r2SCAN predicts that Sc8CAs3S3 (R-3m) has a V/N of 19.5 Å³/atom.
r2SCAN predicts that HfZnGa (C2/m) has a N(EF) of 0.32 per eV per atom.